DFT results

Compound	Space group	Case	Method	Remark	Conduction-band effective mass [m0]	measured
Mg3BiSb	P-1	-	r2SCAN+rVV10	-	0.37	-
CdSiAsP	P-4	2:2 superlattice	vdW-DF-C09	-	0.37	-
LaAuO2	Pnnm	+1.5% biaxial strain in the (010) plane	r2SCAN meta-GGA	-	0.44	-
Ba2AlMoO6	I4/mmm	-	r2SCAN+U	-	1.30	-
Cd2SeS	P3m1	-	r2SCAN+rVV10	-	0.14	-
Hf3Pt2NiSi3	P3m1	-	TASK	-	0.99	-
CdZn3STe3	R3m	-	DFT (PBEsol)	-	0.09	-
SnPSe	Pnna	-3% biaxial strain parallel to (001), zero out-of-plane strain	rev-vdW-DF2	-	0.43	-
C17H14N4S	P21	-	r2SCAN+rVV10	-	5.90	-
Cs2KH6N3	Cm	-	r2SCAN meta-GGA	-	0.42	-
Sr2SnO4	P42/ncm	+3.6% biaxial strain in the (001) plane, other dimensions held	DFT (PBEsol)	-	0.39	-
Pu2O5	C2/c	-	r2SCAN meta-GGA	-	5.20	-
C15H13Cl2NOS	P-1	-	r2SCAN+rVV10	-	3.30	-
C12H17AlK4O18	P-1	-	r2SCAN+rVV10	-	14.00	-
europium(II) borohydride	Fdd2	-	r2SCAN meta-GGA	-	0.60	-
RbKNaCl3	P21/m	-	r2SCAN+rVV10	-	0.45	-
SrO6Br2	C2/c	-	rMGGAC	doubtful	1.32	-
CaSc2ZrO6	R3	-	r2SCAN meta-GGA	-	4.60	-
barium americate	C2/c	-	r2SCAN meta-GGA	-	3.50	-
Sr2Sn3O8	P63mc	-	r2SCAN meta-GGA	-	0.37	-
Al4NPAs2	I-4	-	TASK	-	0.26	-
Sc4LiAg3Se8	I-4	-	r2SCAN meta-GGA	doubtful	0.83	-
Na4TlCl5	Immm	-	r2SCAN+rVV10	-	0.98	-
chalcopyrite NaPN2	I-42d	-	r2SCAN meta-GGA	-	0.90	-
LiCd2InSe4	I-42m	(001) plane strained biaxially by -3%	DFT (PBEsol)	-	0.12	-
Ca2MgTe3	Cc	-	DFT (PBEsol)	-	0.26	-
MgTl2HfTe4	P4/nbm	-	r2SCAN meta-GGA	-	0.40	-
Cs3Rb(O2)4	I-42m	-	r2SCAN+rVV10	-	26.00	-
Li2AlF5	Cmcm	-	r2SCAN meta-GGA	-	0.68	-
lead telluride	P63mc	at the lattice parameters of HgTe	r2SCAN meta-GGA	-	0.44	unstrained PbTe (cubic, Fm-3m): electron mass = 0.22 m_e (298 K)
InSc3N4	Imm2	-	DFT (PBEsol)	-	0.61	-
Ba3CaTiWO9	P63mc	-	r2SCAN meta-GGA	-	2.20	-